DFT results

When Sr(NO2)2·H2O (P21) is calculated with r2SCAN, the energy above the convex hull is 103 meV atom⁻¹, the cohesive energy per atom is 4.15 eV atom⁻¹ and the calculated density is 2.65 g cm⁻³. Experimentally, Sr(NO2)2(H2O) (phase not stated) has a density of 2.408 g/cm³ (273 K). When Ti2Nb4Si3C3 (C2/c, No. 15) is calculated with r2SCAN, the Drude plasma frequency is 4.00 eV, the rms band velocity at the Fermi level is 4.15 ×10⁵ m/s, the figure of merit ρ0λ is 14.8 ×10⁻¹⁶ Ω m², the ħω_p,min is 3.16 eV, the max. plasma freq. is 4.40 eV and the figure of merit ρλ along the optimal transport axis is 12.8 ×10⁻¹⁶ Ω m². When Li2TiIr2ZnGa2 (P-4m2, No. 115) is calculated with r2SCAN, the Drude plasma frequency is 4.18 eV, the rms band velocity at the Fermi level is 4.24 ×10⁵ m/s, the figure of merit ρ0λ is 12.7 ×10⁻¹⁶ Ω m², the ħω_p,min is 3.39 eV, the max. plasma freq. is 4.52 eV and the figure of merit ρλ along the optimal transport axis is 10.7 ×10⁻¹⁶ Ω m². When the K_{Mo} defect in 2H-MoS2 is calculated with HSE06, the trap level Et − Ev (0/-) is 0.36 eV, the trap depth Ec − Et (0/-) is 1.09 eV, the trap level Et − Ev (-/2-) is 0.70 eV and the trap depth Ec − Et (-/2-) is 0.75 eV.